Calculated properties

compound; symmetry; functional; molar heat capacity at constant volume at 50 K [J/(mol K)]; molar heat capacity at constant volume at 100 K [J/(mol K)]; molar heat capacity at constant volume at 200 K [J/(mol K)]; molar heat capacity at constant volume at 298 K [J/(mol K)]; molar heat capacity at constant volume at 600 K [J/(mol K)]; molar heat capacity at constant volume at 1000 K [J/(mol K)]
triclinic BaLaBiNiO6; P1; r²SCAN+U; 44; 105; 178; 210; 238; 245